DFT results

| crystal | space group | functional | result |
|---|---|---|---|
| Nb4CoNi | I422 | r²SCAN | energy above hull 0.0 meV/atom; cohesive energy 5.99 eV/atom; states at Fermi level 0.99 per eV per atom; unenhanced Sommerfeld coefficient 13.98 mJ/(mol K²); density 8.75 g/cm³ |
| NiAuGa4 | P4/mmm | r²SCAN | energy above hull 9 meV/atom; cohesive energy 3.53 eV/atom; states at Fermi level 0.32 per eV per atom; unenhanced Sommerfeld coefficient 4.56 mJ/(mol K²); density 8.86 g/cm³; formation energy with spin-orbit coupling -0.298 eV/atom |
| rhombohedral Ac1 Co3 F12 Tl2 | R-3, rhombohedral | r²SCAN+U | energy above hull 54 meV/atom; states at Fermi level 0.25 per eV per atom; unenhanced Sommerfeld coefficient 10.6 mJ/(mol K²); density 6.30 g/cm³; formation energy with spin-orbit coupling -2.684 eV/atom |
| monoclinic Ni1 Pt5 | C2/m, monoclinic | r²SCAN | energy above hull 21 meV/atom; cohesive energy 5.56 eV/atom; states at Fermi level 1.05 per eV per atom; unenhanced Sommerfeld coefficient 14.94 mJ/(mol K²); density 19.41 g/cm³; formation energy with spin-orbit coupling -0.041 eV/atom |